Computed values

In2Ga2STe5 (Cm), +4.5% biaxial strain in the (100) plane by DFT-PBEsol → theoretical electronic band gap 0.0 eV